Computed values

Y<sub>2</sub>Pd<sub>2</sub>Zn<sub>3</sub> (C2/m, #12) / r2SCAN / bulk modulus: 95 GPa
NiAg (Pmma, #51) / PBEsol / bulk modulus: 157 GPa
Sr<sub>4</sub>Ag<sub>3</sub>Zn (Pmm2, #25) / r2SCAN / bulk modulus: 29 GPa
SrTiV<sub>2</sub>O<sub>8</sub> (C2/m, #12) / PET-MAD-S 1.6+D3(BJ) (machine-learned potential) / bulk modulus: 63 GPa
TaAu<sub>2</sub> (P6/mmm, #191) / r2SCAN / bulk modulus: 209 GPa
Mn3Pd4Sn (I4/mmm) / r2SCAN / bulk modulus: 138 GPa
Ga<sub>2</sub>AlBAs<sub>4</sub> (R3m, #160) / GFN1-xTB (tight binding) / bulk modulus: 75 GPa
La2CuZn3Ge4 (P-4m2) / r2SCAN / bulk modulus: 85 GPa
ordered Ba<sub>0.5</sub>Sr<sub>0.5</sub>Ag (Fm-3m, #225) / r2SCAN / bulk modulus: 28 GPa
PtGeS (Pca2<sub>1</sub>, #29) / r2SCAN / bulk modulus: 147 GPa
beta-NdIr<sub>2</sub>Si<sub>2</sub> / r2SCAN / bulk modulus: 186 GPa
cubic titanium monocarbide / r2SCAN+rVV10 / bulk modulus: 267 GPa; vs experiment: bulk modulus = 242 GPa (rock-salt)
Zn<sub>2</sub>Co<sub>3</sub>O<sub>8</sub> (P6<sub>3</sub>mc, #186) / r2SCAN+U / bulk modulus: 179 GPa
Ni<sub>2</sub>Co(PO<sub>4</sub>)<sub>2</sub> (P2<sub>1</sub>, #4) / r2SCAN+U / bulk modulus: 109 GPa
TiW<sub>3</sub> (Immm, #71) / r2SCAN / bulk modulus: 256 GPa
RbHS2O7 (P21/c) / r2SCAN / bulk modulus: 14 GPa